Ti3W2O12 [Pbcn] | r2SCAN meta-GGA (remark: without LO-TO splitting) | highest zone-center phonon frequency 1041 cm-1
AgInSTe [I2_12_12_1] | SevenNet-0 (machine-learned potential) | volume 30.1 Å³/atom
LaYO2(O2) [P21/m] | r²SCAN0 | formation energy -3.16 eV/atom
Mn4S3Se [Cm] | r2SCAN meta-GGA (remark: not the ground state) | lowest optical phonon at the zone centre (negative if imaginary) 54.62 cm⁻¹
Sr4Pt3Ga [Pmm2], neutral Ga-on-Pt antisite (next to 2 Ga), 32-atom cell, from the pure elements | r²SCAN+SOC (remark: doubtful: it includes the strain energy of another functional's geometry) | formation energy 1.12 eV
HfZr2Pt4Sb4 [I-42m], at 600 K | r2SCAN meta-GGA | lattice thermal conductivity 4.0 W/(m K) | isotopically pure lattice thermal conductivity 4.0 W/(m K) | lattice thermal conductivity in 100 nm grains 2.5 W/(m K) | lattice thermal diffusivity 2.2 mm²/s | isochoric heat capacity 1.77 MJ/(m³ K) | heat capacity weighted anharmonic linewidth percent of frequency 1.1
HfSiO4 (hafnium orthosilicate) [I4_1/amd], P at the Si position | HSE06 hybrid DFT (remark: some electrons of P_Si(-5) may be the host's own; P_Si(-5) may not be converged) | net spin moment (charge -5) 0 μB
Fm-3m Al(111) on Fm-3m Cs2PbCl6(111) | r²SCAN+rVV10 (remark: this method failed a lab check: work of separation) | work of separation 1.36 J/m²